Cd30SnSe22S10 (Cm, #8), Ag interstitial by r2SCAN+rVV10 => change in cell volume induced by one extra silver atom 31.1 Å³, Ag-induced change in net cell magnetic moment (one atom added) 0.87 Bohr magnetons